Computed values

C-type Dy2O3, B_O by DD-RSH-CAM (remark: further charges may be stable; 4f levels left out) => transition level ε(−/2−) measured from the VBM 6.33 eV, transition level ε(−/2−) measured down from the CBM 0.58 eV, transition level ε(2−/3−) measured from the VBM 6.34 eV, transition level ε(2−/3−) measured down from the CBM 0.57 eV
Rb2CdSnTe4 (space group I-42m) by PBEsol, with the gap widened to HSE06's => high-frequency dielectric constant with the band gap corrected to the HSE06 value 6.3, static dielectric constant ε_0 with a scissor correction to the HSE06 gap 10.4
LaPtZn2 (space group Cmcm) by DFT (r2SCAN) => calculated E_g (with SOC) 0.00 eV
CrTiF5 (space group C2/m) by hybrid DFT (HSE06) => calculated band gap E_g 3.34 eV
B2 ScAs by mBEEF (remark: doubtful) => ⟨v_F⟩ 3.249 10⁵ m/s
LiPtGa (space group P-3m1) by DFT (PBEsol) => magnetic moment per atom 0.00 μ_B/atom
Sr2AgZnN (space group P21/m) by DFT (r2SCAN) => real part ε_1 of the complex permittivity for 633 nm light 3.1, ε″(633 nm) 6.0
ZrTiInAl (space group P4mm) by DFT (r2SCAN) => unscreened free-carrier plasma energy ħω_p 3.68 eV, minimum unscreened ħω_p over polarizations 2.27 eV, first (lowest) plasmon energy 14.90 eV, solar absorptance at zero transmittance 45 %, T_vis of a 10 nm film 28 %, energy width ΔE of the hyperbolic window 0.01 eV
Ta2CrIr (space group P4/mmm), under 8 GPa by DFT (r2SCAN) => electronic density of states near the Fermi level (within about 0.2 eV) 0.623 states/eV per atom, ⟨v_F⟩ 4.049 10⁵ m/s
Ba2Mn2FeCoP4 (space group C222), under 3 GPa by DFT (r2SCAN) => min. optical phonon freq. at Γ (imag. as negative) 95.75 cm-1
SrCu2O2 (space group I41/amd) by DFT (r2SCAN) => mean LO phonon frequency ω_LO 31 meV
Pd2TeO6 (space group P42/mnm) by DFT (r2SCAN) (remark: metallic, and in good metals electrons carry most of the heat) => ratio of bulk modulus to shear modulus 2.98, longitudinal wave speed c_L 6.45 km/s, transverse speed of sound 3.10 km/s, average sound velocity 3.49 km/s, θ_Debye 460 K, minimum phonon thermal conductivity 1.4 W/m·K
β-Al2Te3 (space group P21/c) by r2SCAN+rVV10 => distance between the nearest aluminum and tellurium atoms 2.55 Å
LaYO3(110) with a Ba3V2O8(0001) overlayer by r2SCAN+rVV10 with HSE06 band edges => VBM of the film relative to the substrate -1.61 eV, CBM of the film relative to the substrate -2.62 eV
MgIn2GeN4 (space group I-42m), Ag_i by DFT (r2SCAN) => ΔM_tot of the cell on adding one Ag atom 0.00 μ_B
LaRuCo2 (space group R3m) by DFT (r2SCAN) => lattice parameter along the a axis 4.185 Å, unit-cell edge length c 15.25 Å, crystallographic density D_x 7.710 g/cm^3, avg. NN distance r_NN 2.535 Å, shortest interatomic distance 2.432 Å
InGa2AlSb2As2 (space group Cm), -1% uniaxial strain along [001] by hybrid DFT (HSE06) (remark: without LO-TO splitting) => highest optical phonon frequency at Γ 344 cm-1
AgHgAsS3 (space group Cc) by DFT (r2SCAN) => highest longitudinal-optic (LO) polar mode frequency 372 cm-1
BaCaIrGa (space group R3m) by r2SCAN+rVV10 => DOS at E_F 0.60 per eV per atom
InGaAs (In content 31.25%)/AlGaAs (Al content 12.5%) heterojunction, strained to GaAs (001) by HSE06+SOC => CBM of the second layer relative to the first layer 0.362 eV, VBM of the first layer relative to the second layer 0.199 eV, calculated band gap E_g of the first layer 0.878 eV, calculated band gap E_g of the second layer 1.44 eV
Cd(N2H5)2(SO4)2 (space group P-1) by r2SCAN+rVV10 shifted to the HSE06 gap => RI (long-wavelength limit) 1.61, electronic dielectric constant 2.60, n(589 nm) 1.62, optical anisotropy Δn in the long-wavelength limit 0.014, optical birefringence at 589 nm 0.015, V-number 78
Ba2CoSi2O7 (space group P-421m), (001) surface, ending in 2 Ba over 2 O by r2SCAN+U => local magnetic moment of the topmost Co atoms 2.52 μ_B
Hf6MnIr5 (space group Immm) by DFT (r2SCAN) => spectral position of the reflectivity minimum 480 nm, reflectance at the local minimum of the reflection spectrum 42 %
PmUSn3 (space group C2/m) by DFT (r2SCAN) (remark: 4f moments left out; the magnetic order is undecided) => site magnetic moment (max.) 2.80 μ_B, saturation magnetisation μ_0M_s 0.28 T, magnitude of the spin polarization at the Fermi level 28 %